Ga₂TlRbBr₈ (space group R-3) | r2SCAN+rVV10 shifted to the HSE06 gap | static refractive index n(0): 1.85 | ε_∞: 3.44 | n(589 nm): 1.90 | double refraction at long wavelengths: 0.016 | birefringence (λ = 589 nm): 0.020 | Abbe value: 25